First-principles data

formula & symmetry & method & remark & result & measured \\
\hline
orthorhombic LiAuCm$_4$O$_8$ & Cmmm & HSE06 & - & computed minimum direct band gap 3.18 eV; computed band-gap energy (incl. SOC) 2.46 eV & - \\
tetragonal Na$_2$LiBe$_2$H$_7$ & P$\bar{4}$2$_1$m & HSE06 & - & computed minimum direct band gap 6.11 eV; computed band-gap energy (incl. SOC) 5.94 eV & - \\
Cu2CdSiTe2Se2 & C2 & HSE06 & - & computed minimum direct band gap 1.32 eV & - \\
tetragonal Zn$_2$SnSiP$_4$ & I$\bar{4}$ & HSE06 & - & computed minimum direct band gap 2.20 eV; computed band-gap energy (incl. SOC) 2.00 eV; crystallographic density D$_x$ 3.99 g/cm³; formation energy ΔE$_{cp}$ relative to the most competing phases 8 meV atom⁻¹ & - \\
monoclinic RaEuBr$_4$ & C2/c & HSE06 & - & computed minimum direct band gap 2.75 eV; computed band-gap energy (incl. SOC) 2.45 eV & - \\
Aurivillius-phase calcium bismuth tantalate & Cmc2$_1$ & HSE06 & - & computed minimum direct band gap 4.22 eV; computed band-gap energy (incl. SOC) 4.09 eV; crystallographic density D$_x$ 8.46 g/cm³; formation energy ΔE$_{cp}$ relative to the most competing phases -19 meV atom⁻¹ & - \\
orthorhombic perovskite samarium orthoferrite & - & r²SCAN0 & 4f levels left out & computed minimum direct band gap 5.10 eV & optical gap 2.06 eV \\
cubic Rb$_2$PbCdCl$_6$ & Fm$\bar{3}$m & HSE06 & - & computed minimum direct band gap 4.36 eV; computed band-gap energy (incl. SOC) 3.21 eV; computed minimum direct band gap with spin-orbit coupling 4.08 eV & - \\
orthorhombic strontium zirconium selenide & Pnma & GW (G0W0 from r²SCAN) & - & computed minimum direct band gap 1.07 eV; QP weight at the VBM 0.76; quasi-particle pole strength at the conduction band bottom 0.76; computed band-gap energy (incl. SOC) 1.03 eV; computed minimum direct band gap with spin-orbit coupling 1.03 eV & - \\
AgMgGaTe3 & Cc & HSE06 & - & computed minimum direct band gap 1.57 eV & - \\
monoclinic LiCe$_2$Ag$_3$S$_6$ & C2/m & HSE06 & - & computed minimum direct band gap 1.27 eV; computed band-gap energy (incl. SOC) 1.18 eV; computed minimum direct band gap with spin-orbit coupling 1.18 eV & - \\
rhombohedral RbScTe$_2$ & R$\bar{3}$m & HSE06 & - & computed minimum direct band gap 2.03 eV; computed band-gap energy (incl. SOC) 1.20 eV & - \\
orthorhombic C$_{10}$H$_6$Br$_2$ & Pnma & HSE06 & - & computed minimum direct band gap 2.05 eV; computed band-gap energy (incl. SOC) 2.05 eV & - \\
Tl2ThCl6 & P21/c & HSE06 & - & computed minimum direct band gap 5.27 eV; computed band-gap energy (incl. SOC) 4.90 eV; computed minimum direct band gap with spin-orbit coupling 4.96 eV & - \\
monoclinic C$_5$H$_4$O$_4$N$_2$ & P2$_1$ & HSE06 & - & computed minimum direct band gap 2.93 eV; computed band-gap energy (incl. SOC) 2.82 eV & - \\
orthorhombic SrCa$_2$CrF$_8$ & Pmmm & HSE06 & - & computed minimum direct band gap 3.99 eV & - \\